DFT results

## Ti₃Ta₃Ge₄ (Amm2)
DFT-r2SCAN results
ε2 at 0.5 eV excluding the intraband (Drude) term: 65
ε2 at 0.75 eV excluding the intraband (Drude) term: 49
ε2 at 1 eV excluding the intraband (Drude) term: 39
ε2 at 1.25 eV excluding the intraband (Drude) term: 31
ε2 at 1.5 eV excluding the intraband (Drude) term: 26
ε2 at 2 eV excluding the intraband (Drude) term: 19

## Fr₃NaCd₂F₉ (P3̄m1)
DFT-HSE06 results
calculated Eg (one spin channel): 6.78 eV

## BaFe₂Se₃ (Pm)
r2SCAN+rVV10 results
magnetic moment: 0.0 μB per atom

## ScAsO4 (Cmcm), at 300 K
DFT-r2SCAN results
wavenumber below which modes carry 50% of the heat in a polycrystal with 100 nm grains: 107 cm⁻¹
wavenumber below which modes carry 90% of the heat in a polycrystal with 100 nm grains: 286 cm⁻¹

## HfZrSnS₆ (R3), P = 1 GPa
r2SCAN+D3(BJ) results
ΔV/V0: -3.082 %

## Sc3ZnN (Imma)
DFT-r2SCAN results
Sc-3d N(EF) per eV per Sc atom: 0.16
Zn-3d N(EF) per eV per Zn atom: 0.005
N-2p N(EF) per eV per N atom: 0.004

## NiTiTe₄ (P4/nbm)
r2SCAN+rVV10 results
remark: the magnetic order is undecided
magnetic moment: 0.0 μB per atom

## CaAl₄O₇ (monocalcium dialuminate) (Pmn2₁)
DFT-r2SCAN results
distance to the convex hull: 113 meV/atom
cohesive energy per atom: 6.23 eV/atom
ρ: 2.71 g/cm3
observed: CaAl4O7 (C2/c): density = 2.9 g/cm³

## Ba₆Bi₂Te₃O₁₈ (001) surface (Immm), top layer 2 O, then BiTeO₂
DFT-r2SCAN results
γ_surf: 0.9 J/m²

## SrTa4O11 (P6322)
r2SCAN+rVV10 results
bulk modulus B: 189 GPa

## Zn2SiO4-III (Pnma), Zn on Si's site
r2SCAN with HSE06 band edges results
remark: further charges may be stable
zero-phonon line (ZPL) for electron capture at q = -1: 1.51 eV
reorganisation energy λ for electron capture by a centre of charge -1: 0.87 eV
mean phonon energy of the q → q − 1 electron-capture transition with q = -1: 55 meV
Huang–Rhys factor (lower bound) for electron capture in the -1 charge state: 15.8
classical nonradiative multiphonon (NMP) barrier for electron capture in charge state -1: 0.11 eV
photoluminescence peak energy for radiative recombination of a conduction-band electron with the defect in charge state -1: 0.63 eV

## Ca₄Pd₂Zn₃ (C2/m)
DFT-r2SCAN results
ΔHf: -0.5 eV/atom